Calculated properties

r2SCAN+U run on Rb2NaFeO3 (space group Cmme) finished: field gradient Vzz (Na) = -0.78 ×10²¹ V/m², field gradient's asymmetry (Na) = 0.24, quadrupole coupling size (Na) = 1.97 MHz, highest NQR line (Na) = 0.994 MHz, field gradient Vzz (Fe) = -4.78 ×10²¹ V/m², field gradient's asymmetry (Fe) = 0.50
DFT-r2SCAN run on ZrFePt6 (space group P4/mmm, tetragonal) finished: field gradient Vzz (Zr) = -0.23 ×10²¹ V/m², field gradient's asymmetry (Zr) = 0.30, quadrupole coupling size (Zr) = 0.981 MHz, highest NQR line (Zr) = 0.289 MHz, field gradient Vzz (Fe) = -1.36 ×10²¹ V/m²